Calculated properties

Calculations on CuS2 (100) on top of AgCuS (010) with r²SCAN+rVV10 yield a shortest film–substrate distance of 2.18 Å and an interface dipole potential step ΔV of -0.17 eV.